KIn2PTe2 (P-4m2) / r²SCAN+rVV10 / unit cell volume: 192.5 Å³ / number of formula units Z: 1
MgZn3Ge2Si2N8 (P1) / DFT (PBEsol) / unit cell volume: 174.2 Å³ / number of formula units Z: 1 / volume per atom: 10.89 Å³
NaCuClI (P3m1) / DFT (PBEsol) / unit cell volume: 112.3 Å³ / number of atoms in the cell: 4
Zn3Al (C2/m) / DFT (r2SCAN) / unit cell volume: 119.1 Å³ / number of formula units Z: 2
Tm2RuAl (P4/mmm) / DFT (r2SCAN) / unit cell volume: 81.96 Å³ / number of atoms in the cell: 4 / volume per atom: 20.49 Å³
CaSnS2 (P4/nmm) / vdW-DF3-opt2 / unit cell volume (8 atoms): 189.7 Å³
BaBeAsH (P3m1) / DFT (r2SCAN) / unit cell volume (Z = 1): 74.08 Å³
CuAu-ordered copper gallium selenide / HISS / unit cell volume: 87.03 Å³ / number of formula units Z: 1
Zr2VCN2 (P-3m1) / SevenNet-0 (machine-learned potential) / unit cell volume: 68.63 Å³ / number of formula units Z: 1 / volume per atom: 11.44 Å³
Ga2HfO5 (Cmcm) / SevenNet-l3i5 (machine-learned potential) / unit cell volume (Z = 4): 396.2 Å³
Y4AsS3 (I4/mmm) / DFT (r2SCAN) / unit cell volume: 352.5 Å³ / number of formula units Z: 2 / volume per atom: 22.03 Å³
glaserite K3NaS2O8 / optB88-vdW / unit cell volume: 201.5 Å³ / number of formula units Z: 1
Ag2HfCl6 (P-31m) / rVV10 / unit cell volume (Z = 1): 230.1 Å³
4H-carborundum (P6_3mc) / Tersoff (force field) / unit cell volume (Z = 4): 78.38 Å³
Ti8C5 (R-3m) / GFN1-xTB (tight binding) / unit cell volume (hexagonal axes): 462.1 Å³ / number of formula units Z: 3
beta-gallium monosulfide (P6_3/mmc) / LAK / unit cell volume: 183.4 Å³ / number of atoms in the cell: 8